Computed values

According to DFT-PBEsol, HgGeBi2 (I-42d) has a unit cell volume of 551.2 Å³ and a number of formula units Z of 4.

At the r2SCAN+U level, Ba6Co11Ga2O26 (P-3m1) shows a unit cell volume (Z = 1) of 527.9 Å³ and a volume per atom of 11.73 Å³.

According to DFT (LDA), Ga2Al2N3Sb (Pm) has a unit cell volume (8 atoms) of 112.5 Å³ and a volume per atom of 14.06 Å³.

According to DFT-r2SCAN, Rh2O3 (R-3c) has a unit cell volume (hexagonal axes) of 317.4 Å³ and a number of atoms in the cell of 30.

According to rev-vdW-DF2, Al2SeS (P-6m2) has a unit cell volume of 188.5 Å³ and a number of formula units Z of 2.

At the DFT-PBEsol level, NaLa2TaS5O (P1) shows a unit cell volume (Z = 1) of 216.7 Å³.

According to SG4, Ca2Ni2O5 (P4/mmm) has a unit cell volume of 99.27 Å³ and a number of formula units Z of 1.

According to PW91, Ba2HfZrO6 (P4/mmm) has a unit cell volume of 149.7 Å³, a number of atoms in the cell of 10 and a volume per atom of 14.97 Å³.